Calculated properties

Q: What does DFT-r2SCAN give for orthorhombic CuInS2 [Aem2, no. 39]?
A: The energy relative to the I-42d order is 34.57 meV/atom.